Simulation summary

| crystal | symmetry | theory | result | expt. |
|---|---|---|---|---|
| Ti2V2Pd | I4/mmm | r2SCAN meta-GGA | energy above the convex hull 0.0 meV atom⁻¹; cohesive energy 4.85 eV per atom; density of states at the Fermi level 0.89 per eV per atom; γ_bare 10.55 mJ/(mol K²); mass per unit volume 6.85 g/cc | - |
| SrNbGe3 | P63/mmc | r2SCAN meta-GGA | energy above the convex hull 43 meV atom⁻¹; cohesive energy 4.46 eV per atom; density of states at the Fermi level 0.26 per eV per atom; γ_bare 3.10 mJ/(mol K²); mass per unit volume 6.23 g/cc | - |
| MgTaNi₄ | F-43m | r2SCAN meta-GGA | energy above the convex hull 77 meV atom⁻¹; cohesive energy 4.91 eV per atom; density of states at the Fermi level 0.88 per eV per atom; γ_bare 12.48 mJ/(mol K²); mass per unit volume 9.76 g/cc; formation energy per atom including spin-orbit coupling -0.199 eV per atom | - |
| AlCrTe₄ | P2/m | r2SCAN+rVV10 | energy above the convex hull 106 meV atom⁻¹; cohesive energy 3.23 eV per atom; density of states at the Fermi level 0.64 per eV per atom; γ_bare 9.06 mJ/(mol K²); mass per unit volume 6.02 g/cc; formation energy per atom including spin-orbit coupling -0.318 eV per atom | - |
| Ta3V2Ge3 | P63/mcm | r2SCAN meta-GGA | energy above the convex hull 5 meV atom⁻¹; cohesive energy 6.04 eV per atom; density of states at the Fermi level 0.62 per eV per atom; γ_bare 11.68 mJ/(mol K²); mass per unit volume 11.71 g/cc; formation energy per atom including spin-orbit coupling -0.442 eV per atom | - |
| Ti₄ZnBi | Cmmm | r2SCAN meta-GGA | energy above the convex hull 75 meV atom⁻¹; cohesive energy 3.89 eV per atom; density of states at the Fermi level 0.50 per eV per atom; γ_bare 7.08 mJ/(mol K²); mass per unit volume 7.21 g/cc; formation energy per atom including spin-orbit coupling -0.119 eV per atom | - |
| SrCuTe2Se4 | I-42m | r2SCAN+rVV10 | energy above the convex hull 88 meV atom⁻¹; cohesive energy 3.32 eV per atom; density of states at the Fermi level 0.42 per eV per atom; γ_bare 7.92 mJ/(mol K²); mass per unit volume 5.76 g/cc; formation energy per atom including spin-orbit coupling -0.581 eV per atom | - |
| Sr3Zn5 | C2/m | r2SCAN meta-GGA | energy above the convex hull 90 meV atom⁻¹; cohesive energy 1.74 eV per atom; density of states at the Fermi level 0.63 per eV per atom; γ_bare 11.76 mJ/(mol K²); mass per unit volume 4.61 g/cc | - |
| Sc₅Si₂Te | I4/mcm | r2SCAN meta-GGA | energy above the convex hull 46 meV atom⁻¹; cohesive energy 4.81 eV per atom; density of states at the Fermi level 0.74 per eV per atom; γ_bare 14.08 mJ/(mol K²); mass per unit volume 4.10 g/cc; formation energy per atom including spin-orbit coupling -0.838 eV per atom | - |
| MgTi₅O₁₀ | P2₁/m | r2SCAN meta-GGA | energy above the convex hull 0.0 meV atom⁻¹; cohesive energy 6.61 eV per atom; density of states at the Fermi level 0.16 per eV per atom; γ_bare 6.1 mJ/(mol K²); mass per unit volume 3.83 g/cc | - |
| Li4Pt3Si | R32 | r2SCAN meta-GGA | energy above the convex hull 0.0 meV atom⁻¹; cohesive energy 4.26 eV per atom; density of states at the Fermi level 0.27 per eV per atom; γ_bare 5.12 mJ/(mol K²); mass per unit volume 9.39 g/cc; formation energy per atom including spin-orbit coupling -0.730 eV per atom | - |
| FeCoP₄ | P2/m | r2SCAN meta-GGA | energy above the convex hull 33 meV atom⁻¹; cohesive energy 4.28 eV per atom; density of states at the Fermi level 0.13 per eV per atom; γ_bare 1.80 mJ/(mol K²); mass per unit volume 5.15 g/cc | - |
| RhPtCuSn | F-43m | r2SCAN meta-GGA | energy above the convex hull 53 meV atom⁻¹; cohesive energy 4.90 eV per atom; density of states at the Fermi level 0.67 per eV per atom; γ_bare 6.36 mJ/(mol K²); mass per unit volume 13.22 g/cc; formation energy per atom including spin-orbit coupling -0.312 eV per atom | - |
| Pt₂Sb | Cmc2₁ | r2SCAN meta-GGA | energy above the convex hull 57 meV atom⁻¹; cohesive energy 4.92 eV per atom; density of states at the Fermi level 0.46 per eV per atom; γ_bare 3.27 mJ/(mol K²); mass per unit volume 15.4 g/cc; formation energy per atom including spin-orbit coupling -0.237 eV per atom | - |
| LaPt₂CuGa₂ | Cmmm | r2SCAN meta-GGA | energy above the convex hull 90 meV atom⁻¹; cohesive energy 4.95 eV per atom; density of states at the Fermi level 0.51 per eV per atom; γ_bare 7.14 mJ/(mol K²); mass per unit volume 11.42 g/cc; formation energy per atom including spin-orbit coupling -0.791 eV per atom | - |
| Hf2VCo3 | R-3m | r2SCAN meta-GGA | energy above the convex hull 65 meV atom⁻¹; cohesive energy 5.52 eV per atom; density of states at the Fermi level 0.85 per eV per atom; γ_bare 12.06 mJ/(mol K²); mass per unit volume 11.72 g/cc; formation energy per atom including spin-orbit coupling -0.268 eV per atom | - |
| Y4MgRu2Cu | R-3m | r2SCAN meta-GGA | energy above the convex hull 50 meV atom⁻¹; cohesive energy 4.59 eV per atom; density of states at the Fermi level 0.68 per eV per atom; γ_bare 12.80 mJ/(mol K²); mass per unit volume 6.32 g/cc | - |
| CaSc₅Pd₆ | Cmmm | r2SCAN meta-GGA | energy above the convex hull 21 meV atom⁻¹; cohesive energy 4.76 eV per atom; density of states at the Fermi level 0.57 per eV per atom; γ_bare 16.1 mJ/(mol K²); mass per unit volume 6.80 g/cc | - |
| ScTaNb₂C₄ | P2/m | r2SCAN meta-GGA | energy above the convex hull 5 meV atom⁻¹; cohesive energy 7.67 eV per atom; density of states at the Fermi level 0.29 per eV per atom; γ_bare 5.36 mJ/(mol K²); mass per unit volume 8.37 g/cc; formation energy per atom including spin-orbit coupling -0.754 eV per atom | - |
| Hf₃Si₂ | P4/mbm | r2SCAN meta-GGA | energy above the convex hull 0.0 meV atom⁻¹; cohesive energy 6.53 eV per atom; density of states at the Fermi level 0.64 per eV per atom; γ_bare 7.50 mJ/(mol K²); mass per unit volume 10.96 g/cc; formation energy per atom including spin-orbit coupling -0.846 eV per atom | density = 10.92 g/cm³ (U3Si2 type) |
| Sc₅HfN₆ | C2/m | r2SCAN meta-GGA | energy above the convex hull 0.0 meV atom⁻¹; cohesive energy 6.80 eV per atom; density of states at the Fermi level 0.13 per eV per atom; γ_bare 3.6 mJ/(mol K²); mass per unit volume 5.93 g/cc; formation energy per atom including spin-orbit coupling -2.196 eV per atom | - |
| Cs3LiHg2Cl9 | P-3m1 | r2SCAN+rVV10 | energy above the convex hull 24 meV atom⁻¹; cohesive energy 2.75 eV per atom; density of states at the Fermi level 0.54 per eV per atom; γ_bare 19.1 mJ/(mol K²); mass per unit volume 4.51 g/cc; formation energy per atom including spin-orbit coupling -1.596 eV per atom | - |
| LaRu₂SiP | I4mm | r2SCAN meta-GGA | energy above the convex hull 0.0 meV atom⁻¹; cohesive energy 5.99 eV per atom; density of states at the Fermi level 0.46 per eV per atom; γ_bare 5.40 mJ/(mol K²); mass per unit volume 7.61 g/cc | - |
| ZnAlCr₄S₈ | F-43m | r2SCAN meta-GGA | energy above the convex hull 20 meV atom⁻¹; cohesive energy 4.12 eV per atom; density of states at the Fermi level 0.31 per eV per atom; γ_bare 10.4 mJ/(mol K²); mass per unit volume 3.69 g/cc | - |
| Mn3CrTe8 | R-3m | r2SCAN+rVV10 | energy above the convex hull 9 meV atom⁻¹; cohesive energy 3.25 eV per atom; density of states at the Fermi level 0.34 per eV per atom; γ_bare 9.6 mJ/(mol K²); mass per unit volume 6.34 g/cc; formation energy per atom including spin-orbit coupling -0.403 eV per atom | - |
| BaPdSn₄ | Cmcm | r2SCAN meta-GGA | energy above the convex hull 86 meV atom⁻¹; cohesive energy 3.67 eV per atom; density of states at the Fermi level 0.47 per eV per atom; γ_bare 6.66 mJ/(mol K²); mass per unit volume 7.40 g/cc; formation energy per atom including spin-orbit coupling -0.474 eV per atom | - |
| Y₂Sc₅Ni₂ | Cmce | r2SCAN meta-GGA | energy above the convex hull 75 meV atom⁻¹; cohesive energy 4.34 eV per atom; density of states at the Fermi level 0.96 per eV per atom; γ_bare 20.34 mJ/(mol K²); mass per unit volume 4.18 g/cc | - |
| SrScGa₄ | P6/mmm | r2SCAN meta-GGA | energy above the convex hull 27 meV atom⁻¹; cohesive energy 3.45 eV per atom; density of states at the Fermi level 0.28 per eV per atom; γ_bare 3.96 mJ/(mol K²); mass per unit volume 5.21 g/cc | - |
| CrSn₃Se₆ | R3 | r2SCAN+rVV10 | energy above the convex hull 105 meV atom⁻¹; cohesive energy 3.48 eV per atom; density of states at the Fermi level 0.34 per eV per atom; γ_bare 8.0 mJ/(mol K²); mass per unit volume 5.75 g/cc; formation energy per atom including spin-orbit coupling -0.442 eV per atom | - |
| Ba₅NiAu | C2/c | r2SCAN meta-GGA | energy above the convex hull 105 meV atom⁻¹; cohesive energy 2.76 eV per atom; density of states at the Fermi level 0.58 per eV per atom; γ_bare 9.66 mJ/(mol K²); mass per unit volume 4.60 g/cc; formation energy per atom including spin-orbit coupling -0.146 eV per atom | - |
| AlRh₂O₆ | P4₂/mnm | r2SCAN meta-GGA | energy above the convex hull 41 meV atom⁻¹; cohesive energy 5.02 eV per atom; density of states at the Fermi level 0.31 per eV per atom; γ_bare 6.66 mJ/(mol K²); mass per unit volume 6.15 g/cc | - |
| Pd3Se | Cmcm | r2SCAN meta-GGA | energy above the convex hull 20 meV atom⁻¹; cohesive energy 3.90 eV per atom; density of states at the Fermi level 0.26 per eV per atom; γ_bare 2.44 mJ/(mol K²); mass per unit volume 9.93 g/cc | - |